{"compound": "orthorhombic Cu2GeSe3", "method": "r²SCAN", "unit cell volume (12 atoms) [Å³]": 258.9, "volume per atom [Å³]": 21.58}
{"compound": "La5Ag2Al", "space_group": "I4/mcm", "method": "r²SCAN", "unit cell volume [Å³]": 971.8, "number of atoms in the cell": 32}
{"compound": "rhombohedral Hf3TiN4", "space_group": "R-3m", "method": "GGA-PBEsol", "unit cell volume (hexagonal axes) [Å³]": 261.6, "number of formula units Z": 3}
{"compound": "orthorhombic HfTiC2", "space_group": "Pmmn", "method": "SG4", "unit cell volume [Å³]": 88.73, "number of formula units Z": 2, "volume per atom [Å³]": 11.09}